DFT results

Q: What does DFT (r2SCAN) give for a-La0.7Si0.3O1.65 on GaN (remark: a learned potential made the glass)?
A: The density of the dielectric is 5.31 g/cm3 and the high-frequency dielectric constant of the insulator is 3.63.

Task: estimate the DFT (r2SCAN) result for a-Tb0.8Sr0.2O1.4 on 4H-SiC (remark: a learned potential made the glass).
Answer: density of the dielectric 7.022 g/cm3 and high-frequency dielectric constant of the insulator 3.697

Q: What does DFT (r2SCAN) give for amorphous HfTiO4 on InAs (remark: a learned potential made the glass; this method failed its lab check)?
A: The density of the dielectric is 6.182 g/cm3 and the high-frequency dielectric constant of the insulator is 4.397.

Q: What does DFT (r2SCAN) give for amorphous Hf0.6Al0.4O1.8 on Ge (remark: a learned potential made the glass; this method failed its lab check)?
A: The density of the dielectric is 6.799 g/cm3 and the high-frequency dielectric constant of the insulator is 3.499.

Task: estimate the DFT (r2SCAN) result for a-Si0.8Al0.2O1.9 on GaN (remark: a learned potential made the glass).
Answer: density of the dielectric 2.261 g/cm3 and high-frequency dielectric constant of the insulator 2.173

Q: What does DFT (r2SCAN) give for a-Zr0.7Nb0.3O2.15 on 4H-SiC (remark: a learned potential made the glass)?
A: The density of the dielectric is 4.840 g/cm3 and the high-frequency dielectric constant of the insulator is 4.393.

Task: estimate the DFT (r2SCAN) result for a-La0.6Al0.4O1.5 on SiGe (remark: a learned potential made the glass; this method failed its lab check).
Answer: density of the dielectric 5.110 g/cm3 and high-frequency dielectric constant of the insulator 3.589

Q: What does DFT (r2SCAN) give for amorphous Ta0.6Hf0.4O2.3 on Si (remark: a learned potential made the glass; this method failed its lab check)?
A: The density of the dielectric is 7.550 g/cm3 and the high-frequency dielectric constant of the insulator is 4.013.